First-principles data

triclinic SnSb<sub>2</sub>Se<sub>5</sub> (space group P1) by r2SCAN+rVV10 and r2SCAN (remark: signs depend on the cell's orientation) => piezoelectric stress coefficient (e11) -0.05 C/m², piezoelectric stress coefficient (e12) 0.00 C/m², piezoelectric stress coefficient (e13) 0.02 C/m², piezoelectric stress coefficient (e14) 0.09 C/m², piezoelectric stress coefficient (e15) -0.02 C/m², piezoelectric stress coefficient (e16) 0.03 C/m²
orthorhombic Y<sub>5</sub>BTe<sub>2</sub> (space group Pbam) by r2SCAN+rVV10 => resistivity times mean free path along worst axis 53.1 ×10⁻¹⁶ Ω m², spin polarisation of current -5 %
hexagonal CoAlAm<sub>3</sub>S<sub>7</sub> (space group P6<sub>3</sub>) by r²SCAN => sizes of spin moments (with spin-orbit coupling, Co) 0.57 μB, sizes of spin moments (with spin-orbit coupling, Am) 5.79 μB, net spin moment (with spin-orbit coupling) 18.53 μB per formula unit
Zn2HfO4 (space group Imma) by GGA-PBEsol => mean electron effective mass 0.30 electron masses
rhombohedral Sb<sub>2</sub>Se<sub>2</sub>Te (space group R3m) by SevenNet-l3i5+D3(BJ) (machine-learned potential) (remark: without LO-TO splitting) => highest zone-center phonon frequency 192 cm⁻¹
tetragonal LiBaSF (space group P4/nmm) by r²SCAN => electron density of states mass 0.79 m_e, effective density of conduction states at 300 K 1.8e+19 per cm³, distance to the next conduction band 0.02 eV, hole mass 1.7 m_e, hole density of states mass 5.3 m_e, effective density of valence states at 300 K 3.1e+20 per cm³
MoAl5 (space group P6322) by r2SCAN+SOC (remark: The undoped crystal's own electrons and holes change the coefficient by 10 μV/K or more up to 10²¹ per cm³ at 300 K, up to 10²¹ at 600 K and up to 10²¹ at 900 K, and the second set's often at heavier doping and lower temperature too. Those values, of which some even have their sign reversed, hang on the overlap, and on giving electrons and holes the same relaxation time. HSE06 gives these bands no gap) => undoped Seebeck coefficient (a, 300 K) 2 μV/K, undoped Seebeck coefficient (a, 600 K) 3 μV/K, undoped Seebeck coefficient (a, 900 K) 4 μV/K, undoped Seebeck coefficient (c, 600 K) -11 μV/K, undoped Seebeck coefficient (c, 900 K) -15 μV/K
tetragonal YCoIn<sub>5</sub> (space group P4/mmm) by r²SCAN => elastic constant (C11) 137 GPa, elastic constant (C12) 44.0 GPa, elastic constant (C13) 48.4 GPa, elastic constant (C33) 135 GPa, elastic constant (C44) 34.9 GPa, elastic constant (C66) 44.4 GPa
tetragonal HfTi<sub>2</sub>Ag (space group P4/mmm) by r²SCAN => colour CIELAB (L*) 82, colour CIELAB (a*) 1, colour CIELAB (b*) 7, colour CIELAB (C*) 7
monoclinic Ba<sub>2</sub>LaInTe<sub>4</sub> (space group P2/m) by r2SCAN+rVV10 => elastic constant (C46) 12.4 GPa
Mg3IrPt2 (space group Cmmm) by r²SCAN => electrons per atom (filled shells, Ir 5d) 8.6, band centre from the Fermi level (filled shells, Ir 5d) -2.06 eV, electrons per atom (filled shells, Pt 5d) 9.4, band centre from the Fermi level (filled shells, Pt 5d) -3.24 eV
antiperovskite Er<sub>3</sub>InN by HSE => net magnetic moment 1.84 μB per atom
hexagonal Cr<sub>2</sub>AlC (0001)/InSe (0001) [P-6m2] by r2SCAN+rVV10 (remark: this method failed a lab check: work of separation) => work of separation 1.78 J/m²
tetragonal Zr<sub>2</sub>InAl (space group P4/mmm) by HSE => bulk modulus 105 GPa
monoclinic Ba<sub>3</sub>Al<sub>2</sub>P<sub>4</sub> (space group C2/c) by r2SCAN+rVV10 => gap slope with pressure -38.5 meV/GPa, theoretical gap slope with log volume 1.90 eV, theoretical least direct gap slope with log volume 1.90 eV, hydrostatic bulk modulus 49.3 GPa
rhombohedral Rb<sub>2</sub>Pd<sub>3</sub>PtO<sub>6</sub> (space group R-3m) by r²SCAN => volume 17.8 Å³ per atom